Computed values

tetragonal ZnAl2GeSb4 (space group I-4), temperature: 300, mass of: Al, mass: 69.7; Boltzmann equation in PET-MAD, on a structure that the potential relaxed and DFT didn't, with Al's mass set to 69.7; share of the lattice thermal conductivity that is tunnelling between modes at 300 K by the Boltzmann equation in a learned potential, with one element's mass changed 0.38 %; share of the heat-carrying phonons' scattering that is by four-phonon collisions at 300 K by the Boltzmann equation in a learned potential, with one element's mass changed 17.0 %; free path beyond which half of the heat is carried at 300 K by the Boltzmann equation in a learned potential, with one element's mass changed 677.2 nm; lattice thermal conductivity along a at 300 K by the Boltzmann equation in a learned potential, with one element's mass changed 28.06 W/(m K); lattice thermal conductivity along b at 300 K by the Boltzmann equation in a learned potential, with one element's mass changed 28.06 W/(m K); lattice thermal conductivity along c at 300 K by the Boltzmann equation in a learned potential, with one element's mass changed 25.25 W/(m K)
Y2In4S9 (space group P-3c1), temperature: 300, mass of: Y, mass: 121.8; Boltzmann equation in PET-MAD, on a structure that the potential relaxed and DFT didn't, with Y's mass set to 121.8; share of the lattice thermal conductivity that is tunnelling between modes at 300 K by the Boltzmann equation in a learned potential, with one element's mass changed 11.87 %; share of the heat-carrying phonons' scattering that is by four-phonon collisions at 300 K by the Boltzmann equation in a learned potential, with one element's mass changed 10.1 %; free path beyond which half of the heat is carried at 300 K by the Boltzmann equation in a learned potential, with one element's mass changed 40.8 nm; lattice thermal conductivity along a at 300 K by the Boltzmann equation in a learned potential, with one element's mass changed 2.55 W/(m K); lattice thermal conductivity along b at 300 K by the Boltzmann equation in a learned potential, with one element's mass changed 2.55 W/(m K); lattice thermal conductivity along c at 300 K by the Boltzmann equation in a learned potential, with one element's mass changed 3.29 W/(m K)
orthorhombic Cs3YBi2 (space group Ibam), temperature: 300, mass of: Cs, mass: 85.5; Boltzmann equation in PET-MAD, on a structure that the potential relaxed and DFT didn't, with Cs's mass set to 85.5; share of the lattice thermal conductivity that is tunnelling between modes at 300 K by the Boltzmann equation in a learned potential, with one element's mass changed 19.48 %; share of the heat-carrying phonons' scattering that is by four-phonon collisions at 300 K by the Boltzmann equation in a learned potential, with one element's mass changed 22.1 %; free path beyond which half of the heat is carried at 300 K by the Boltzmann equation in a learned potential, with one element's mass changed 5.7 nm; lattice thermal conductivity along a at 300 K by the Boltzmann equation in a learned potential, with one element's mass changed 0.22 W/(m K); lattice thermal conductivity along b at 300 K by the Boltzmann equation in a learned potential, with one element's mass changed 0.24 W/(m K); lattice thermal conductivity along c at 300 K by the Boltzmann equation in a learned potential, with one element's mass changed 0.59 W/(m K)
monoclinic Mg3P2O8 (space group P21/c), temperature: 300, mass of: Mg, mass: 65.4; Boltzmann equation in PET-MAD, on a structure that the potential relaxed and DFT didn't, with Mg's mass set to 65.4; share of the lattice thermal conductivity that is tunnelling between modes at 300 K by the Boltzmann equation in a learned potential, with one element's mass changed 6.00 %; share of the heat-carrying phonons' scattering that is by four-phonon collisions at 300 K by the Boltzmann equation in a learned potential, with one element's mass changed 7.0 %; free path beyond which half of the heat is carried at 300 K by the Boltzmann equation in a learned potential, with one element's mass changed 24.6 nm; lattice thermal conductivity along a at 300 K by the Boltzmann equation in a learned potential, with one element's mass changed 4.66 W/(m K); lattice thermal conductivity along b at 300 K by the Boltzmann equation in a learned potential, with one element's mass changed 3.92 W/(m K); lattice thermal conductivity along c at 300 K by the Boltzmann equation in a learned potential, with one element's mass changed 5.94 W/(m K)